* YNiRu$_2$C in P4/mmm: DFT-r2SCAN real part of the dielectric function at 633 nm 6.8, imaginary part of the dielectric constant at a wavelength of 633 nm 21
* RhZn$_2$Al in I4/mmm: DFT-r2SCAN real part of the dielectric function at 633 nm 3.4, imaginary part of the dielectric constant at a wavelength of 633 nm 13
* Ca$_5$YMg$_6$ in Immm: DFT-r2SCAN real part of the dielectric function at 633 nm -5.9, imaginary part of the dielectric constant at a wavelength of 633 nm 10
* Y$_5$ScRh$_6$ in Cmmm: DFT-r2SCAN real part of the dielectric function at 633 nm -4.6, imaginary part of the dielectric constant at a wavelength of 633 nm 9.1
* YCoGa3Ge in I4mm: DFT-r2SCAN real part of the dielectric function at 633 nm 5.6, imaginary part of the dielectric constant at a wavelength of 633 nm 28
* Mg$_6$Rh in Cmcm: DFT-r2SCAN real part of the dielectric function at 633 nm -12, imaginary part of the dielectric constant at a wavelength of 633 nm 15
* ScMnPd$_2$ in P4/mmm: DFT-r2SCAN real part of the dielectric function at 633 nm -0.44, imaginary part of the dielectric constant at a wavelength of 633 nm 14
* CaRh3 in C2/m: DFT-r2SCAN real part of the dielectric function at 633 nm -14, imaginary part of the dielectric constant at a wavelength of 633 nm 26